According to r2SCAN, AlGa2Sc6 [#71] (remark: metallic, and in good metals electrons carry most of the heat) has a B/G ratio of 1.45, a longitudinal sound velocity v_L of 6.14 km/s, a transverse sound velocity of 3.68 km/s, a mean acoustic wave velocity of 4.07 km/s, a Debye temperature θ_D of 435 K and a κ_ph,min of 0.97 W m-1 K-1.
At the r2SCAN level, MgBe2S3 [Cc] shows a B/G ratio of 1.90, a longitudinal sound velocity v_L of 7.82 km/s, a transverse sound velocity of 4.35 km/s, a mean acoustic wave velocity of 4.84 km/s, a Debye temperature θ_D of 562 K and a κ_ph,min of 1.4 W m-1 K-1.
At the r2SCAN level, InIr2Sr2 [#15] (remark: metallic, and in good metals electrons carry most of the heat) shows a B/G ratio of 2.23, a longitudinal sound velocity v_L of 3.56 km/s, a transverse sound velocity of 1.89 km/s, a mean acoustic wave velocity of 2.11 km/s, a Debye temperature θ_D of 215 K and a κ_ph,min of 0.48 W m-1 K-1.
At the r2SCAN level, Pt2VNb5 [#115] (remark: metallic, and in good metals electrons carry most of the heat) shows a B/G ratio of 2.21, a longitudinal sound velocity v_L of 5.49 km/s, a transverse sound velocity of 2.92 km/s, a mean acoustic wave velocity of 3.26 km/s, a Debye temperature θ_D of 379 K and a κ_ph,min of 0.96 W m-1 K-1.
At the r2SCAN level, InZn4Ag [#216] (remark: metallic, and in good metals electrons carry most of the heat) shows a B/G ratio of 5.28, a longitudinal sound velocity v_L of 3.46 km/s, a transverse sound velocity of 1.34 km/s, a mean acoustic wave velocity of 1.52 km/s, a Debye temperature θ_D of 179 K and a κ_ph,min of 0.53 W m-1 K-1.
According to r²SCAN+rVV10, ZrCaSb2 [#166] (remark: metallic, and in good metals electrons carry most of the heat) has a B/G ratio of 1.77, a longitudinal sound velocity v_L of 4.38 km/s, a transverse sound velocity of 2.49 km/s, a mean acoustic wave velocity of 2.76 km/s, a Debye temperature θ_D of 271 K and a κ_ph,min of 0.57 W m-1 K-1.
At the r²SCAN+rVV10 level, AgRhBa4 [#15] (remark: metallic, and in good metals electrons carry most of the heat) shows a B/G ratio of 2.61, a longitudinal sound velocity v_L of 2.08 km/s, a transverse sound velocity of 1.05 km/s, a mean acoustic wave velocity of 1.17 km/s, a Debye temperature θ_D of 101 K and a κ_ph,min of 0.20 W m-1 K-1.
According to r²SCAN+rVV10, Ba5P2O2 [Ima2] has a B/G ratio of 2.56, a longitudinal sound velocity v_L of 3.81 km/s, a transverse sound velocity of 1.93 km/s, a mean acoustic wave velocity of 2.16 km/s, a Debye temperature θ_D of 206 K and a κ_ph,min of 0.43 W m-1 K-1.